DFT results

1. tetragonal NaTlTe2 in I-42d, No. 122: r²SCAN volumetric mass density 5.00 g/cm^3, E_compound − E_competing phases 65 meV per atom, cohesion energy 2.44 eV/atom
2. monoclinic Ge5STe4(0 1 0) slab in Cm, No. 8, slab thickness = 8.3 Å: LDA calculated energy band gap 0.85 eV
3. tetragonal Al2AsP in P-4m2, No. 115: r²SCAN volumetric mass density 3.06 g/cm^3, E_compound − E_competing phases 7 meV per atom, cohesion energy 4.04 eV/atom
4. rhombohedral Eu2BN2Cl in R-3m, No. 166: r²SCAN volumetric mass density 5.31 g/cm^3, E_compound − E_competing phases -31 meV per atom, cohesion energy 5.26 eV/atom, D(E_F) 0.04 per eV per atom